First-principles data

Q: What does DFT-r2SCAN give for tetragonal Cu3AlSe4 [I-42m, no. 121]?
A: The phonon-limited resistivity at 300 K along the best direction in r2SCAN, with any correction for spin-orbit coupling is 37.49 μΩ cm.

Task: estimate the DFT-r2SCAN result for orthorhombic Ca2Rh2Al [Immm, no. 71].
Answer: phonon-limited resistivity at 300 K along the best direction in r2SCAN, with any correction for spin-orbit coupling 8.25 μΩ cm